Computed values

crystal & symmetry & system & theory & remark & result \\
\hline
zinc indium oxide glass (In/(Zn+In) = 0.4) & - & - & r2SCAN+rVV10 & a learned potential made the glass; this method failed its lab check; its conductivities tend to be low & diffuson thermal conductivity (Allen-Feldman) at room temperature 0.766 W m-1 K-1; thermal diffusivity α at room temperature 0.293 mm²/s \\
intermetallic Zr4PdCu3 & Cm & - & r²SCAN & - & wavelength of the reflectance dip 440 nm; R at the reflectance dip 44 % \\
cesium nickel iron fluoride (CsNiFeF6) & Imma & - & r2SCAN+U & - & CBM effective mass 11.00 mₑ \\
wurtzite-stannite Ag2ZnSiS4 & - & - & r²SCAN & - & rms atomic displacement of silver per Cartesian direction at 0 K 0.054 Å; rms atomic displacement of zinc per Cartesian direction at 0 K 0.050 Å; rms atomic displacement of silicon per Cartesian direction at 0 K 0.048 Å; rms atomic displacement of sulfur per Cartesian direction at 0 K 0.052 Å \\
intermetallic Sc4Pd2CuGa & R-3m & (10-11) facet, outermost layer half a plane of Cu, subsurface Sc & r²SCAN & - & specific surface energy 1.59 J/m² \\
intermetallic LaAgSn & P-6m2 & - & r²SCAN & - & ΔH_f -0.65 eV/atom \\
cesium gallium tin fluoride (CsGaSn2F8) & P-1 & - & HSE06 & - & computed energy gap 4.02 eV \\
ZrSe3 (zirconium triselenide) & P21/m & W-for-Zr substitution, 1 of 12 replaced & HSE06 & doubtful: it includes the strain energy of another functional's geometry & substitution energy E_sub 5.26 eV \\
intermetallic Ca2PrRh & Cmcm & - & r²SCAN & - & energy width of the hyperbolic regime 0.00 eV; C* value in CIELAB colour space 3; L* value 78; a* 3; color coordinate b* 0.0; minimum ħω_p over polarizations 1.85 eV \\
NaFe6Ge6 & Immm & - & r²SCAN & - & net magnetic moment μ 0.00 μB per atom \\
titanium molybdenum hafnium carbide (TiMoHfC3) & P3m1 & - & GGA-PBEsol & - & lowest optical-branch frequency at the BZ center (negative for an imaginary mode) 55.58 cm^-1 \\
Hg2CdSe2S & Cmc21 & - & r2SCAN+rVV10 & - & stiffness matrix element C44 11.3 GPa; stiffness matrix element C55 10.8 GPa; stiffness matrix element C66 12.0 GPa \\
C38H8F20Mo2N2O8 & P-1 & - & r2SCAN with spin–orbit coupling & - & r2SCAN+SOC band gap 1.36 eV \\
barium iridium tantalum oxide (Ba4Ir3TaO12) & R-3m & T = 300 K & r²SCAN & - & κ_ph 4.6 W m-1 K-1; phonon thermal conductivity of the isotopically pure crystal 4.6 W m-1 K-1; lattice thermal conductivity of a polycrystal with 100 nm grains 3.5 W m-1 K-1; lattice thermal diffusivity 1.9 mm²/s; heat capacity at constant volume (C_v) 2.41 MJ/(m³ K); heat-capacity-weighted anharmonic linewidth-to-frequency ratio in percent 1.4 \\
C11H9ClN2 & P-1 & - & r2SCAN+rVV10 & - & stiffness matrix element C11 15.9 GPa; stiffness matrix element C12 6.1 GPa; stiffness matrix element C13 7.5 GPa; stiffness matrix element C22 28.1 GPa; stiffness matrix element C23 9.6 GPa; stiffness matrix element C33 28.7 GPa \\
intermetallic WCu4 & I4/m & - & HSE06 & - & lowest optical-branch frequency at the BZ center (negative for an imaginary mode) 131.0 cm^-1 \\
MgNi2O4 & I41/a & - & r2SCAN+U & - & S11 + S12 at 0 K 6.41 1/TPa; elastic compliance constant s13 at T = 0 K -4.21 1/TPa; elastic compliance constant s33 at T = 0 K 9.89 1/TPa \\
intermetallic HfRhNiCu & Pmmm & - & PET-OMat-S (machine-learned potential) & - & lowest optical-branch frequency at the BZ center (negative for an imaginary mode) 126.9 cm^-1 \\
zinc beryllium oxide (ZnBe3O4) & I-42m & (1 0 3) facet, outermost layer half a plane of Zn, subsurface O, from the bulk band edges & r²SCAN & - & surface ionization potential 6.52 eV \\
intermetallic FeNi5 & C2/m & - & r²SCAN & - & shear elastic modulus 101 GPa; tensile modulus 260 GPa; lateral contraction ratio ν 0.29; mass density 9.01 g cm⁻³; inverse volume compressibility 211 GPa; A^U 1.1 \\
CaPdSnGe & R3m & - & revTPSS & - & density of states within about 0.2 eV of the Fermi energy 0.424 states/eV per atom; Fermi velocity averaged over the Fermi surface 5.493 10⁵ m/s \\
TaVN2 & P31m & - & SevenNet-0 (machine-learned potential) & without LO-TO splitting & highest phonon wavenumber at q = 0 (without LO–TO splitting) 594 cm^-1 \\
AgGeNbO5 & C2/c & - & r²SCAN & - & E_hull 25 meV/atom; energy of cohesion 5.39 eV/atom; mass density 5.59 g cm⁻³ \\
scandium aluminum antimonide (Sc6AlSb2) & P-62m & - & r²SCAN & - & shear elastic modulus 41.8 GPa; tensile modulus 105 GPa; lateral contraction ratio ν 0.26; mass density 4.28 g cm⁻³; inverse volume compressibility 73.2 GPa; A^U 0.05 \\